Calculated properties

We ran r2SCAN on rhombohedral ordered Ba0.5Sr0.5F2 (No. 166) and found that its unit cell volume (hexagonal axes) is 323.6 Å³ and its number of atoms in the cell is 18.
We ran r2SCAN on Be2Sn2P3Sb (C2) and found that its unit cell volume is 347.5 Å³, its number of atoms in the cell is 16 and its volume per atom is 21.72 Å³.
We ran PET-OMAD-S (machine-learned potential) on AlBN2 (R3m) and found that its unit cell volume (hexagonal axes, 12 atoms) is 98.45 Å³ and its volume per atom is 8.204 Å³.
We ran r2SCAN on cubic ScPt2Zn (No. 225) and found that its unit cell volume (16 atoms) is 253.6 Å³.
When tetragonal TiWReAu (No. 129) is calculated with r2SCAN, the unit cell volume is 126.5 Å³, the number of formula units Z is 2 and the volume per atom is 15.81 Å³.
We ran r2SCAN on orthorhombic La6Zn5Sn (No. 65) and found that its unit cell volume (24 atoms) is 658.3 Å³ and its volume per atom is 27.43 Å³.
When wurtzite GeC (P63mc) is calculated with PBEsol, the unit cell volume (Z = 2) is 47.47 Å³ and the volume per atom is 11.87 Å³.
We ran r2SCAN+U on rhombohedral YbCrF6 (No. 148) and found that its unit cell volume (hexagonal axes) is 348.7 Å³ and its number of atoms in the cell is 24.
We ran PBEsol on Sc5Co4In (P4/mmm) and found that its unit cell volume (Z = 1) is 159.9 Å³.
When orthorhombic TaNb2 (No. 69) is calculated with PET-MAD-S 1.6 (machine-learned potential), the unit cell volume (Z = 4) is 218.8 Å³ and the volume per atom is 18.24 Å³.
When orthorhombic HfZrCN (No. 51) is calculated with PET-MAD-S 1.6 (machine-learned potential), the unit cell volume (8 atoms) is 97.93 Å³.
When rhombohedral KSbO3 (No. 148) is calculated with PET-OMAD-S (machine-learned potential), the unit cell volume (hexagonal axes, 30 atoms) is 464.2 Å³.